{"compound": "Sc2In4O9", "space_group": "P-3c1", "system": "copper at an interstitial site (Cu_i)", "method": "the study of a defect (r2SCAN, against HSE06's band edges)", "E_f(defect) at EF = (EV + EC)/2 for the most favorable chemical potentials [eV]": 1.40, "midgap interstitial formation energy E_form relative to the elemental phase [eV]": 1.40}
{"compound": "Ti7Sn3O20", "space_group": "Cmmm", "system": "antimony substitutional on tin (SbSn)", "method": "the study of a defect (r2SCAN, against HSE06's band edges)", "E_f(defect) at EF = (EV + EC)/2 for the most favorable chemical potentials [eV]": -1.20}
{"compound": "Ga3AlP4", "space_group": "I-42m", "system": "chlorine at an interstitial site (Cl_i)", "method": "the study of a defect (r2SCAN, against HSE06's band edges)", "E_f(defect) at EF = (EV + EC)/2 for the most favorable chemical potentials [eV]": 4.35, "midgap interstitial formation energy E_form relative to the elemental phase [eV]": 2.47}
{"compound": "Sr2Bi2O2S3", "space_group": "C2/m", "system": "germanium substitutional on bismuth (GeBi)", "method": "the study of a defect (r2SCAN, against HSE06's band edges)", "E_f(defect) at EF = (EV + EC)/2 for the most favorable chemical potentials [eV]": 1.34}